Calculated properties

Formula; Space group; System; Method; Remark; Result
Rb2CaZn2S4; C2/m; -; SevenNet-0 (machine-learned potential); -; "isotropic shear modulus μ (Hill approximation) 14.08 GPa; modulus of elasticity (Hill average) 36.08 GPa; VRH Poisson's ratio 0.281; longitudinal wave velocity of the polycrystalline aggregate 3.714 km s⁻¹; isotropic aggregate V_S 2.050 km s⁻¹; Debye temperature from elastic constants 229.9 K"
MgMnMo2O8; P2; 1 + 1 superlattice; SevenNet-0 (machine-learned potential); -; "isotropic shear modulus μ (Hill approximation) 34.95 GPa; modulus of elasticity (Hill average) 95.32 GPa; ω_max(Γ) of the simulation cell 809.9 cm⁻¹; VRH Poisson's ratio 0.364; longitudinal wave velocity of the polycrystalline aggregate 5.875 km s⁻¹; isotropic aggregate V_S 2.720 km s⁻¹"
Na2ScSbSe3S; Pm; -; PET-OMat-S+D3(BJ) (machine-learned potential); -; "isotropic shear modulus μ (Hill approximation) 29.11 GPa; modulus of elasticity (Hill average) 72.11 GPa; ω_max(Γ) of the simulation cell 275.1 cm⁻¹; energy relative to the composition-weighted average of Na2ScSbSe4 and Na2ScSbS4 in their P2/m forms 3.763 meV/atom; VRH Poisson's ratio 0.239; longitudinal wave velocity of the polycrystalline aggregate 4.412 km s⁻¹"
K3RbMg4Bi4; I4mm; -; PET-MAD-S 1.6 (machine-learned potential); -; "isotropic shear modulus μ (Hill approximation) 14.09 GPa; modulus of elasticity (Hill average) 34.53 GPa; ω_max(Γ) of the simulation cell 258.5 cm⁻¹; energy relative to the composition-weighted average of RbMgBi and KMgBi in their P4/nmm forms 1.657 meV/atom; VRH Poisson's ratio 0.225; longitudinal wave velocity of the polycrystalline aggregate 2.934 km s⁻¹"
Pt2NiAl4; R-3m; -; SevenNet-0 (machine-learned potential); -; "isotropic shear modulus μ (Hill approximation) 20.57 GPa; modulus of elasticity (Hill average) 58.65 GPa; C11 182.6 GPa; C12 126.7 GPa; C13 99.38 GPa; C33 175.3 GPa"
PbLaFeSnO6; Pc; -; PET-OMat-S (machine-learned potential); not the ground state; "isotropic shear modulus μ (Hill approximation) 62.96 GPa; modulus of elasticity (Hill average) 165.4 GPa; VRH Poisson's ratio 0.313; longitudinal wave velocity of the polycrystalline aggregate 5.491 km s⁻¹; isotropic aggregate V_S 2.863 km s⁻¹; Debye temperature from elastic constants 402.2 K"
CoAg2Cu2; I4/mmm; -; MACE-MPA-0 (machine-learned potential); -; "isotropic shear modulus μ (Hill approximation) 37.43 GPa; modulus of elasticity (Hill average) 100.8 GPa; C11 168.7 GPa; C12 62.76 GPa; C13 100.4 GPa; C33 120.9 GPa"
AsSeCl; P2_1/m; -; DFT (LDA); -; "isotropic shear modulus μ (Hill approximation) 16.83 GPa; modulus of elasticity (Hill average) 42.80 GPa; median energy of optical transitions 3.694 eV; VRH Poisson's ratio 0.272; hole effective mass (harmonic mean over directions) 1.469 mₑ"